P4/mmm MnPt(101) on P63/mmc MoS2(0001) | r²SCAN+rVV10 | shortest distance across: 2.43 Å | interface dipole: 0.10 eV
P63/mmc Dy(10-10) on Pbca HfO2(010) | r²SCAN+rVV10 | shortest distance across: 2.21 Å | interface dipole: -0.41 eV
Pnma Ru₄Si₃(010) grown on P6₃22 BaAl₂O₄(101̄0) | r²SCAN+rVV10 | shortest distance across: 1.75 Å | interface dipole: 0.02 eV
Fm3̄m Al(111) grown on Cmcm Gd₃NbO₇(010) | r²SCAN+rVV10 | shortest distance across: 1.87 Å | interface dipole: 0.632 eV
I4₁md NbAs(001) grown on Cmcm Fe₃Al₂Si₄(010) | r²SCAN+rVV10 | shortest distance across: 2.52 Å
P4/nmm BiOCl(001) on Fd-3m C(100) | r²SCAN+rVV10 | shortest distance across: 2.91 Å
Fd3̄m MgAl₂O₄(100) grown on Ibam SiS₂(010) | r²SCAN+rVV10 | shortest distance across: 1.74 Å
P6₃/mmc Ti₂AlN(0001) grown on P6₃/mmc BN(0001) | r²SCAN+rVV10 | shortest distance across: 2.37 Å | interface dipole: 2.04 eV
P4/nmm LaSF(001) grown on Fd3̄m Si(100), fit 4 | r²SCAN+rVV10 | shortest distance across: 2.26 Å | interface dipole: -0.0771 eV
P6₃/mmc Hf(0001) grown on Fm3̄m Mg₂Sn(111) | r²SCAN+rVV10 | shortest distance across: 2.83 Å | interface dipole: 1.62 eV
I4/mmm Ba4Sb2O(101) on P3221 SiO2(10-10) | r²SCAN+rVV10 | shortest distance across: 1.59 Å
I4₁/amd BaCu₂O₂(100) grown on Cmc2₁ Si₂N₂O(100) | r²SCAN+rVV10 | shortest distance across: 1.92 Å
P6₃/mmc Ti₂AlC(0001) grown on Cmc2₁ Zn₂PN₃(100) | r²SCAN+rVV10 | shortest distance across: 2.23 Å | interface dipole: 1.46 eV
P63/mmc Ta4AlC3(0001) on F-43m CuI(111)A | r²SCAN+rVV10 | shortest distance across: 2.63 Å | interface dipole: 0.95 eV
P6₃/mmc Hf(101̄0) grown on Pmc2₁ AlGaN₂(010) [wurtzite (10-10)] | r²SCAN+rVV10 | shortest distance across: 2.02 Å | interface dipole: -0.49 eV
P4/nmm SnO(001) grown on P4̄m2 Si₃Ge(110) [diamond structure (100)] | r²SCAN+rVV10 | shortest distance across: 2.56 Å | interface dipole: -0.81 eV